KNbCl6 (I-4), temperature: 600, doping: 21 by scattering in proportion to the density of states in r2SCAN with spin-orbit coupling -> S (n-type, 10²¹ cm⁻³, 600 K, 1/τ ∝ DOS) -162 μV K⁻¹, Seebeck coefficient at 600 K and a hole concentration of 10²¹ cm⁻³ with a scattering rate proportional to the density of states 168 μV K⁻¹